Crystal & Space group & Functional & Result \\
\hline
Al1 Cu1 Ir1 Ta1 & Pmmm & PBEsol & unit cell volume (4 atoms) 58.24 Å³ \\
BiNi2ScO6 & R3 & r2SCAN+U & volume of the conventional unit cell (hexagonal axes, Z = 3) 340.8 Å³ \\
ScIn6GaN8 & P3m1 & PBEsol & cell volume (16 atoms) 237.1 Å³ \\
BaLu2ZnO5 & Imm2 & r2SCANh & unit cell volume (18 atoms) 241.2 Å³; volume per atom 13.40 Å³ \\
Cr1 Mn2 Nb3 & P4/mmm & r²SCAN & volume of the unit cell (Z = 1) 86.70 Å³ \\
N4 Na1 Nb3 & P$\bar{3}$m1 & r²SCAN & unit cell volume 89.92 Å³; number of atoms in the cell 8 \\
Al9 Sc2 Zr1 & P$\bar{3}$m1 & PET-OMAD-S (machine-learned potential) & unit-cell volume (12 atoms) 202.4 Å³; volume per atom 16.87 Å³ \\
Cd2 Ga1 Na1 S4 & I$\bar{4}$2m & r²SCAN & unit-cell volume (Z = 2) 387.3 Å³ \\
Ti2GaSeS2 & C2 & PBE & unit cell volume (12 atoms) 206.7 Å³; volume per atom 17.22 Å³ \\
As2 In1 Ru1 & P4/mbm & r2SCAN+rVV10 & unit cell volume (16 atoms) 290.6 Å³ \\
Cl4 Nb1 O1 Tl1 & C2 & r2SCAN+rVV10 & conventional cell volume (14 atoms) 333.3 Å³; volume per atom 23.81 Å³ \\
Fe2 I1 Li1 O6 & P$\bar{3}$1m & PBE+U & unit cell volume 110.9 Å³; number of formula units Z 1 \\
Ga1 O6 V1 Y2 & P2$_1$/c & r²SCAN & unit cell volume (20 atoms) 221.8 Å³ \\
Ag1 In2 Sn1 Sr1 & I4mm & PET-OMat-S (machine-learned potential) & cell volume V 278.9 Å³; number of formula units Z 2 \\
h-MgO & P63/mmc & RPBE & unit-cell volume (4 atoms) 47.82 Å³ \\
As1 Cr1 O5 & Cc & r2SCAN+U & volume of the unit cell (Z = 4) 397.9 Å³; volume per atom 14.21 Å³ \\